DFT results

At the r2SCAN level, LaScAg₂ (P4/mmm, #123) shows a La 5d orbital occupancy per atom of 2.4, a centroid of the occupied La 5d PDOS (EF = 0) of -1.49 eV, a La 4f orbital occupancy per atom of 0.1, a centroid of the occupied La 4f PDOS (EF = 0) of -1.25 eV, a Sc 3d orbital occupancy per atom of 1.8 and a centroid of the occupied Sc 3d PDOS (EF = 0) of -1.77 eV.
At the r2SCAN level, ScIr₂Ga₃ (Cmcm, #63) shows a Ga 4p orbital occupancy per atom of 2.2 and a centroid of the occupied Ga 4p PDOS (EF = 0) of -4.15 eV.
According to r²SCAN+rVV10, C9H13N3O4 (P-1) has a C 2p orbital occupancy per atom of 2.5, a band center ε_2p − E_VBM of occupied C states of -5.16 eV, a H 1s orbital occupancy per atom of 0.6, a band center ε_1s − E_VBM of occupied H states of -5.69 eV, an O 2p orbital occupancy per atom of 4.7 and a band center ε_2p − E_VBM of occupied O states of -3.24 eV.
At the r2SCAN level, CoPdRhS₄ (Imma, #74) shows a Co 3d orbital occupancy per atom of 7.7, a centroid of the occupied Co 3d PDOS (EF = 0) of -1.96 eV, a Pd 4d orbital occupancy per atom of 8.9, a centroid of the occupied Pd 4d PDOS (EF = 0) of -3.01 eV, a Rh 4d orbital occupancy per atom of 7.8 and a centroid of the occupied Rh 4d PDOS (EF = 0) of -3.00 eV.
According to r2SCAN, YbAu₃Ga₇ (R-3c, #167) has an Yb 5d orbital occupancy per atom of 2.0, a centroid of the occupied Yb 5d PDOS (EF = 0) of -3.81 eV, an Yb 4f orbital occupancy per atom of 13.7, a centroid of the occupied Yb 4f PDOS (EF = 0) of -0.29 eV, an Au 5d orbital occupancy per atom of 9.4 and a centroid of the occupied Au 5d PDOS (EF = 0) of -5.65 eV.
At the r2SCAN level, SrAu6Al (R-3m) shows an Au 5d orbital occupancy per atom of 9.8, a centroid of the occupied Au 5d PDOS (EF = 0) of -4.41 eV, an Al 3p orbital occupancy per atom of 2.4 and a centroid of the occupied Al 3p PDOS (EF = 0) of -3.94 eV.
According to r²SCAN+rVV10, NaScCl₄ (Pbcn, #60) has a Sc 3d orbital occupancy per atom of 1.5, a Cl 3p orbital occupancy per atom of 5.5 and a band center ε_3p − E_VBM of occupied Cl states of -1.37 eV.
According to r2SCAN, MnRu4Al3 (Pmmm) has a Mn 3d orbital occupancy per atom of 5.5, a centroid of the occupied Mn 3d PDOS (EF = 0) of -2.71 eV, a Ru 4d orbital occupancy per atom of 7.5, a centroid of the occupied Ru 4d PDOS (EF = 0) of -2.25 eV, an Al 3p orbital occupancy per atom of 2.0 and a centroid of the occupied Al 3p PDOS (EF = 0) of -3.60 eV.